First-principles data

F-43m GaP(110) on F-43m BAs(110) by r2SCAN+rVV10 with HSE06 band edges -> E_v(GaP) - E_v(BAs) -0.74 eV, E_c(GaP) - E_c(BAs) -0.28 eV
HfSiO4(110) on top of CrN(100) by r2SCAN+rVV10 with HSE06 band edges -> E_v(HfSiO4) - E_v(CrN) -3.55 eV, E_c(HfSiO4) - E_c(CrN) 2.12 eV
R3m MoS2(0001) on Pm-3m TlBr(110) by r2SCAN+rVV10 with HSE06 band edges -> E_v(MoS2) - E_v(TlBr) 0.01 eV
KZnF3(110) on top of rhombohedral BaTiO3(11-20) by r2SCAN+rVV10 with HSE06 band edges -> E_v(KZnF3) - E_v(BaTiO3) -1.63 eV, E_c(KZnF3) - E_c(BaTiO3) 1.08 eV
Pna21 MgSiN2(010) on Fd-3m Gd2Ti2O7(100) by r2SCAN+rVV10 with HSE06 band edges (remark: 4f levels left out) -> E_v(MgSiN2) - E_v(Gd2Ti2O7) 1.68 eV, E_c(MgSiN2) - E_c(Gd2Ti2O7) 2.78 eV
cubic HfO2(111) on top of PbS(100) by r2SCAN+rVV10 with HSE06 band edges -> E_v(HfO2) - E_v(PbS) -2.78 eV, E_c(HfO2) - E_c(PbS) 2.21 eV
Nb2O5(100) on top of Y3GaO6(110) by r2SCAN+rVV10 with HSE06 band edges -> E_v(Nb2O5) - E_v(Y3GaO6) -1.03 eV, E_c(Nb2O5) - E_c(Y3GaO6) -2.36 eV
La2SiO5(10-1) on top of ZnTiO3(10-14) by r2SCAN+rVV10 with HSE06 band edges -> E_v(La2SiO5) - E_v(ZnTiO3) 0.02 eV, E_c(La2SiO5) - E_c(ZnTiO3) 1.50 eV
Ca3AsN(110) on top of WSe2(0001) by r2SCAN+rVV10 with HSE06 band edges -> E_v(Ca3AsN) - E_v(WSe2) 1.07 eV, E_c(Ca3AsN) - E_c(WSe2) 1.29 eV
CuAlSe2(110) on top of Ga2AsP(112) [zincblende (110)], lattice match 2 by r2SCAN+rVV10 with dielectric-dependent hybrid r2SCAN band edges (remark: not checked against measurements) -> E_v(CuAlSe2) - E_v(Ga2AsP) -0.45 eV, E_c(CuAlSe2) - E_c(Ga2AsP) 0.26 eV
SrZnO2(001) on top of CuGaO2(11-20) by r2SCAN+rVV10 with HSE06 band edges -> E_v(SrZnO2) - E_v(CuGaO2) -1.38 eV, E_c(SrZnO2) - E_c(CuGaO2) 0.0300 eV
Fm-3m RbI(110) on F-43m InSb(110) by r2SCAN+rVV10 with HSE06 band edges -> E_v(RbI) - E_v(InSb) -2.05 eV, E_c(RbI) - E_c(InSb) 2.34 eV
InGaAs2(001) [zincblende (100)] on top of CuScO2(11-20) by r2SCAN+rVV10 with HSE06 band edges -> E_v(InGaAs2) - E_v(CuScO2) 1.85 eV, E_c(InGaAs2) - E_c(CuScO2) -1.25 eV
AlGaAs2(112) [zincblende (110)] on top of ErAuSn(110) by r2SCAN+rVV10 with HSE06 band edges (remark: 4f levels left out) -> E_v(AlGaAs2) - E_v(ErAuSn) -1.08 eV, E_c(AlGaAs2) - E_c(ErAuSn) 0.640 eV
SnS2(0001) on top of SrO(100) by r2SCAN+rVV10 with HSE06 band edges -> E_v(SnS2) - E_v(SrO) -1.25 eV, E_c(SnS2) - E_c(SrO) -3.75 eV
rhombohedral BaTiO3(11-20) on top of SrTa2O6(100) by r2SCAN+rVV10 with HSE06 band edges -> E_v(BaTiO3) - E_v(SrTa2O6) 0.39 eV, E_c(BaTiO3) - E_c(SrTa2O6) -0.74 eV